Simulation summary

With r2SCAN+D4, we obtain for (PCl<sub>3</sub>)(P<sub>4</sub>O<sub>9</sub>) (R3m) a total magnetic moment per formula unit of 0.00 μB.